Calculated properties

monoclinic La₄NBr₅ (#12) by HSE → theoretical E_gap 0.00 eV
tetragonal ZnAl₂ (#139) by r²SCAN → PDOS(E_F) of zinc 3d orbitals per eV per atom of Zn 0.014, PDOS(E_F) of aluminum 3p orbitals per eV per atom of Al 0.29
tetragonal Sc₂AuGa₂ (#127) by r²SCAN → perceptual lightness L* 74, CIELAB a* (+ red, − green) 2, b* coordinate in CIELAB colour space -5, CIE 1976 a,b chroma 5
monoclinic Zr₆Ga₃C₂N (#12) by r²SCAN → free-carrier plasma frequency 3.36 eV, RMS Fermi velocity 5.66 ×10⁵ m/s, resistivity–mean free path product (ρλ) 25.6 ×10⁻¹⁶ Ω m², smallest principal plasma frequency 1.62 eV, highest plasma frequency ω_p in any direction 3.97 eV, ρ × λ (best axis) 18.6 ×10⁻¹⁶ Ω m²
monoclinic LaNi₃PdGa (#10) by r²SCAN → free-carrier plasma frequency 3.45 eV, RMS Fermi velocity 4.29 ×10⁵ m/s, resistivity–mean free path product (ρλ) 19.2 ×10⁻¹⁶ Ω m², smallest principal plasma frequency 2.66 eV, highest plasma frequency ω_p in any direction 4.10 eV, ρ × λ (best axis) 14.6 ×10⁻¹⁶ Ω m²
PbS(100) on CdAs₂O₆(101̄2) by r2SCAN+rVV10 with HSE06 band edges → valence band discontinuity ΔE_v (positive if higher in the film) 3.44 eV
Na2CaZrSi2O7F2 (P21/c), La on Ca's site by r2SCAN with HSE06 band edges (remark: further charges may be stable) → photoluminescence linewidth at 300 K for recombination of a valence-band hole with the defect in charge state 0 0.81 eV
monoclinic NH₄Sn(C₂O₄)F (#14) by r2SCAN+rVV10 → nitrogen electric field gradient (V_zz) -0.32 ×10²¹ V/m², electric field gradient asymmetry η at the nitrogen nucleus 0.53, absolute value of eQV_zz/h at the nitrogen nucleus 0.157 MHz, maximum nitrogen nuclear quadrupole resonance (NQR) frequency 0.138 MHz, tin electric field gradient (V_zz) -23.3 ×10²¹ V/m², electric field gradient asymmetry η at the tin nucleus 0.29
monoclinic BaPd(SO₄)₂ (#12) by r²SCAN → strongest IR peak position 940 cm⁻¹, band strength A of the most intense IR absorption 3479 km/mol, summed IR intensity ΣI_IR 7743 km/mol, frequency of the highest polar LO mode 1288 cm⁻¹
K2Sn3Cl8 (C2/m) by r2SCAN+rVV10 → effective electron mass in the b direction 0.63 m_e, m_e* (7° from [001]) 0.91 m_e, effective mass of electrons at an angle of 7° to the normal of the (100) plane 2.2 m_e
cubic ZrWTi₂ (#225) by LDA → formation energy per atom 0.09 eV/atom
triclinic Li₆Fe₂O₇ (#2) by r²SCAN → mean-field transition temperature T_MF 601 K, Curie-Weiss temperature θ_CW -581 K, width of the magnon spectrum 80 meV, largest spin-wave velocity 32 km/s, lowest magnon propagation speed 7.0 km/s
CaFe2O4-type BaLa₂O₄, holes by HSE06 + spin-orbit coupling → Seebeck coefficient S at T = 900 K and doping concentration 1e+18 cm⁻³ 833 uV/K, Seebeck coefficient S at T = 900 K and doping concentration 1e+19 cm⁻³ 634 uV/K, Seebeck coefficient S at T = 900 K and doping concentration 1e+20 cm⁻³ 436 uV/K, Seebeck coefficient S at T = 900 K and doping concentration 1e+21 cm⁻³ 241 uV/K
monoclinic RbAsF₄ (#4) by HSE → theoretical E_gap 6.20 eV
tetragonal TiNbRh₂ (#123) by r²SCAN → reflectance at 450 nm 52 %, reflectance at 550 nm 56 %, reflectance at 633 nm 60 %, reflectance at 650 nm 61 %
monoclinic Ti₂ZrSnS₈ (#8) by rVV10 → mean atomic volume 21.9 Å³ per atom
BiScO3 (C2/m), (100) surface, ending in O over Bi by r²SCAN → outward shift δz of outer O atoms with respect to mid-slab -0.13 Å
R-3m Bi2Se3(0001) on F-43m BN(110) by r2SCAN+rVV10 → work of separation (WoS) 0.352 J/m^2, closest atomic contact across the interface 3.15 Å, interface dipole potential -0.199 eV
rhombohedral ZnAl₄As₄Se (#160) by r2SCAN+rVV10 → theoretical E_gap 1.77 eV
YZrAs (I4/mmm) by r²SCAN → formation energy per atom -1.13 eV/atom
monoclinic Ag₄In₂Al (#8) by r²SCAN → single-crystal elastic constant C11 99.7 GPa, single-crystal elastic constant C12 77.6 GPa, single-crystal elastic constant C13 59.1 GPa, single-crystal elastic constant C22 90.9 GPa, single-crystal elastic constant C23 60.4 GPa, single-crystal elastic constant C33 139 GPa
CsCuMn2Cl8 (P-3) by r2SCAN+U+rVV10 → copper site moment -0.72 Bohr magnetons, manganese site moment 4.16 Bohr magnetons
monoclinic LaPt₂Sb₂ (#11) by r²SCAN → interband part of Im ε(ω) at a photon energy of 3 eV 13, interband part of Im ε(ω) at a photon energy of 5 eV 8.3
orthorhombic HgCdTe₂ (#31), missing Te atom, 2a site (0, 0.08, 0.37), most favorable growth conditions for the defect by r2SCAN+rVV10 with HSE06 band edges (remark: further charges may be stable) → formation energy with the Fermi level at midgap 1.18 eV